Compound  Space group  Case  Method  Remark  Result  expt.
Sr<sub>2</sub>Rh<sub>4</sub>ZnGa<sub>3</sub> intermetallic  P-4m2  -  r2SCAN meta-GGA  -  reflectance (450 nm) 54 %; reflectance (550 nm) 58 %; reflectance (633 nm) 59 %; reflectance (650 nm) 59 %  -
Ag<sub>2</sub>PdCr<sub>2</sub>S<sub>6</sub> (silver palladium chromium sulfide)  C2/m  300 K  r2SCAN meta-GGA  -  lattice thermal conductivity within one 100 nm grain (a) 4.8 W/(m K); lattice thermal conductivity within one 100 nm grain (b) 4.5 W/(m K); lattice thermal conductivity within one 100 nm grain (c) 3.1 W/(m K)  -
Ge<sub>3</sub>As<sub>2</sub>Se<sub>6</sub>  R-3m  -  r²SCAN+rVV10  -  energy above hull 112 meV/atom; cohesive energy 3.27 eV/atom; density 5.67 g/cm³  -
Al<sub>2</sub>Ga<sub>2</sub>PSb<sub>3</sub>  Fmm2  -  r2SCAN meta-GGA  doubtful  static dielectric constant 13.2  -
Ta2As  Pnnm  -  r2SCAN meta-GGA  -  shear modulus 99.9 GPa; Young's modulus 259 GPa; Poisson ratio 0.29; density 14.2 g/cm³; hydrostatic bulk modulus 209 GPa; universal anisotropy index 0.23  -
ZnNaHSe  R-3m  -  HSE06 hybrid DFT  -  calculated least direct gap 3.29 eV; calculated band gap with spin-orbit coupling 3.25 eV  -
RbAgCeBr<sub>6</sub> (rubidium silver cerium bromide)  P-31c  -  r²SCAN+rVV10  -  field gradient Vzz (Rb) -1.61 ×10²¹ V/m²; field gradient's asymmetry (Rb) 0.00; quadrupole coupling size (Rb) 5.18 MHz; highest NQR line (Rb) 2.59 MHz; field gradient Vzz (Ag) 0.47 ×10²¹ V/m²; field gradient's asymmetry (Ag) 0.00  -
Sr2CaIn2As4  C2/m  electrons  r²SCAN+SOC  The undoped crystal's own electrons and holes change the coefficient by 10 μV/K or more up to 10¹⁸ per cm³ at 600 K and up to 10¹⁹ at 900 K, and the second set's often at heavier doping and lower temperature too. Those values hang on the gap, and on giving electrons and holes the same relaxation time. r2SCAN usually makes a gap too narrow. HSE06 gives these bands a gap of 0.73 eV  Seebeck coefficient at 600 K (doping 1e+18 per cm³) -385 μV/K; Seebeck coefficient at 600 K (doping 1e+19 per cm³) -315 μV/K; Seebeck coefficient at 600 K (doping 1e+20 per cm³) -158 μV/K; Seebeck coefficient at 600 K (doping 1e+21 per cm³) -44 μV/K  -
cubic rubidium cadmium fluoride  Pm-3m  electron transport  HSE06+SOC  -  Seebeck coefficient at 900 K (doping 1e+18 per cm³) -532 μV/K; Seebeck coefficient at 900 K (doping 1e+19 per cm³) -336 μV/K; Seebeck coefficient at 900 K (doping 1e+20 per cm³) -154 μV/K  -
Mg<sub>5</sub>Pt<sub>6</sub>Ag intermetallic  Immm  -  r2SCAN meta-GGA  -  field gradient Vzz (Ag) -5.51 ×10²¹ V/m²; field gradient's asymmetry (Ag) 0.09  -
Pt<sub>5</sub>Cu<sub>2</sub>Ga intermetallic  Pbam  -  r²SCAN+SOC  doubtful: it includes the strain energy of another functional's geometry  formation energy -0.29 eV per atom  -
NaLaVO<sub>4</sub> (sodium lanthanum vanadium oxide)  P4/nmm  uniaxially strained by -2.25% along [001]  HSE12  not the ground state  largest spin moment on one atom 0.773 μB; energy relative to the unstrained cell 1.831 meV/atom; uniaxial stress, positive in tension -2.089 GPa  -
Sc<sub>3</sub>Pd<sub>4</sub>In intermetallic  R-3m  -  r2SCAN meta-GGA  -  states at the Fermi level 0.50 per eV per atom  -
PtNa<sub>2</sub>C<sub>6</sub>N<sub>6</sub>  P-31m  (0001)-plane biaxial strain: +0.5%  HSE06+BSE  -  energy of the lowest bright exciton 5.428 eV; refractive index at 589 nm with excitons 1.698  unstrained PtNa2C6N6 (phase not stated): refractive index 1.549 (single crystal, least principal value)
K<sub>2</sub>PdAs<sub>2</sub> (potassium palladium arsenide)  Cmcm  -  r²SCAN and r²SCAN+rVV10  -  static dielectric constant 11.5  -
K<sub>4</sub>BiPu<sub>3</sub>S<sub>8</sub> (potassium bismuth plutonium sulfide)  R-3m  -  r²SCAN+rVV10 shifted to the HSE06 gap  -  calculated onset above band gap 0.05 eV; onset of direct absorption at 10 per μm 2.96 eV; direct absorption at 589 nm 0.00 per μm; efficiency of an ideal solar cell 0.5 μm thick by direct absorption 10.1 %  -
Pd<sub>4</sub>TlAs<sub>3</sub> (palladium thallium arsenide)  Imm2  -  r2SCAN meta-GGA  -  density 9.73 g/cm³; energy above competing phases 25 meV/atom; cohesive energy 3.71 eV/atom; states at Fermi level 0.37 per eV per atom  -
HfNiBi intermetallic  F-43m  -  DFT (PBEsol)  -  lowest optical phonon at the zone centre (negative if imaginary) 136.3 cm⁻¹  -
Ir (100) (Fm-3m)/ZrOS (100) (P2<sub>1</sub>3) interface  -  -  r²SCAN+rVV10  -  shortest distance across 2.06 Å; interface dipole 1.10 eV  -
Fe<sub>4</sub>Pt<sub>5</sub>Au intermetallic  P4/mmm  -  r2SCAN meta-GGA  -  resistivity times mean free path along worst axis 15.6 ×10⁻¹⁶ Ω m²; spin polarisation of current 40 %  -
rubidium hexafluorohafnate (Rb<sub>2</sub>HfF<sub>6</sub>)  P-3m1  -  r2SCAN meta-GGA  -  hole mass (in the ab plane) 21 m_e; hole mass (along c) 8.3 m_e  -
cesium iodate (CsIO<sub>3</sub>)  R3m  -  BLYP  -  formation energy -0.89 eV per atom  CsIO3 (phase not stated): formation enthalpy -525.9 kJ/mol (298 K)
ZrSi<sub>3</sub>C<sub>4</sub>  Amm2  -  MVS  -  electron effective mass 0.42 electron masses  -
HfZr<sub>14</sub>Ta intermetallic  Amm2  -  r2SCAN meta-GGA  -  formation energy 0.08 eV per atom  -
SiCN:H glass (17 at.% Si, 65 at.% C, 11 at.% N and 7 at.% H, ρ = 2.891 g/cm³)  -  -  r²SCAN+rVV10  a learned potential made the glass; the alloy has partly unmixed  harmonic heat capacity (100 K) 0.124 J/(g K); harmonic heat capacity (150 K) 0.271 J/(g K); harmonic heat capacity (200 K) 0.428 J/(g K); harmonic heat capacity (250 K) 0.582 J/(g K); harmonic heat capacity (300 K) 0.725 J/(g K); harmonic heat capacity (400 K) 0.963 J/(g K)  -
In<sub>2</sub>TiS<sub>3</sub> (indium titanium sulfide)  P2<sub>1</sub>/m  same cell size and shape as In<sub>2</sub>TiSe<sub>3</sub>  DFT-LDA  -  calculated band gap 0.00 eV  -
Y<sub>2</sub>Pd<sub>4</sub>ZnGa<sub>3</sub> intermetallic  P-4m2  -  r2SCAN meta-GGA  -  mean Bader charge (Y) 1.79 e; mean Bader charge (Pd) -1.00 e; mean Bader charge (Zn) 0.13 e; mean Bader charge (Ga) 0.09 e  -
CrTaF6  I4/mmm  (101) surface, ending in 2 F over F, from the bulk band edges  r2SCAN meta-GGA  -  surface ionization energy 4.76 eV  -
Sr<sub>2</sub>Cu<sub>3</sub>Zn<sub>2</sub> intermetallic  C2/m  -  r2SCAN meta-GGA  -  quadrupole coupling size (Zn) 20.2 MHz; highest NQR line (Zn) 6.04 MHz  -
Pb<sub>0.733</sub>Y<sub>0.267</sub>Te  Fm-3m  randomly mixed alloy  HSE06 hybrid DFT  The cell didn't keep the structure that is given, since its atoms moved up to 1.7 Å from their sites, so its values are those of a distorted form  calculated band gap 0.73 eV  -
RhSbSe  Pmn2<sub>1</sub>  -  r2SCAN meta-GGA  -  states at Fermi level with spin-orbit coupling 0.06 per eV per atom  -
juangodoyite Na<sub>2</sub>CuC<sub>2</sub>O<sub>6</sub>  -  -  r²SCAN+SOC  -  spin magnetisation 0.09 T  -